{"formula": "monoclinic Rb3Na2IrO6", "sg": "#12", "xc": "r²SCAN", "hull distance [meV/atom]": 38, "energy of cohesion [eV/atom]": 3.69, "DOS(E_F) [per eV per atom]": 0.52, "bare electronic specific heat coefficient γ [mJ/(mol K²)]": 14.8, "theoretical density [g/cm³]": 5.24, "formation enthalpy with spin-orbit coupling [eV/atom]": -1.320}